r2SCAN meta-GGA gives YLa2O3 (P-3m1, no. 164) a 300 K resistivity of 8-nm-wide square nanowires from r2SCAN, corrected for spin-orbit interaction where applicable of 62.6 uOhm cm, a Drude relaxation time at 300 K (r2SCAN, with any spin-orbit correction) of 4.5 fs, a phonon-limited resistivity at 77 K from the Ziman formula (r2SCAN, including any spin-orbit correction) of 7.51 uOhm cm, a plasma frequency ωp (r²SCAN, with any spin-orbit correction) of 4.69 eV, a phonon-limited TCR at 300 K of 0.374 % per K and a resistivity anisotropy ρ_max/ρ_min (r2SCAN, with any spin-orbit correction) of 1.03.
r2SCAN meta-GGA gives Ti2ScN2 (Immm, no. 71) a 300 K resistivity of 8-nm-wide square nanowires from r2SCAN, corrected for spin-orbit interaction where applicable of 35.3 uOhm cm, a Drude relaxation time at 300 K (r2SCAN, with any spin-orbit correction) of 11.6 fs, a phonon-limited resistivity at 77 K from the Ziman formula (r2SCAN, including any spin-orbit correction) of 1.37 uOhm cm, a plasma frequency ωp (r²SCAN, with any spin-orbit correction) of 3.98 eV, a d ln ρe-ph/dT at T = 300 K (r2SCAN, SOC-corrected where applicable) of 0.472 % per K and a ratio of the largest to the smallest principal resistivity of 1.36.
r2SCAN meta-GGA predicts that beta-V2N (P-31m) has a 300 K resistivity of 8-nm-wide square nanowires from r2SCAN, corrected for spin-orbit interaction where applicable of 39.9 uOhm cm, a Drude relaxation time at 300 K (r2SCAN, with any spin-orbit correction) of 10.5 fs, a resistivity due to phonon scattering at 77 K, calculated with Ziman's formula of 3.31 uOhm cm, a plasma frequency ωp (r²SCAN, with any spin-orbit correction) of 3.54 eV, a d ln ρe-ph/dT at T = 300 K (r2SCAN, SOC-corrected where applicable) of 0.409 % per K and a resistivity anisotropy ρ_max/ρ_min (r2SCAN, with any spin-orbit correction) of 1.37.
r2SCAN meta-GGA predicts that ordered YMg0.5Zn1.5 (P-3m1, no. 164) (spin-orbit: if heavy) has a 300 K resistivity of 8-nm-wide square nanowires from r2SCAN, corrected for spin-orbit interaction where applicable of 48.3 uOhm cm.
r2SCAN meta-GGA gives PrAl2Si2 (P-3m1) a 300 K resistivity of 8-nm-wide square nanowires from r2SCAN, corrected for spin-orbit interaction where applicable of 24.1 uOhm cm, a Drude relaxation time at 300 K of 13.3 fs, a phonon-limited resistivity at 77 K from the Ziman formula (r2SCAN, including any spin-orbit correction) of 2.46 uOhm cm, an unscreened plasma frequency ωp from the r²SCAN functional of 4.48 eV, a d ln ρe-ph/dT at T = 300 K (r2SCAN, SOC-corrected where applicable) of 0.386 % per K and a resistivity anisotropy ρ_max/ρ_min (r2SCAN, with any spin-orbit correction) of 7.01.
r2SCAN meta-GGA gives Cu3Ni3Ti2 (Pmm2, no. 25) (spin-orbit: if heavy) a 300 K resistivity of 8-nm-wide square nanowires from r2SCAN, corrected for spin-orbit interaction where applicable of 29.9 uOhm cm.
r2SCAN meta-GGA gives YGaH (Cmcm) (spin-orbit: if heavy) a 300 K resistivity of 8-nm-wide square nanowires from r2SCAN, corrected for spin-orbit interaction where applicable of 37.9 uOhm cm.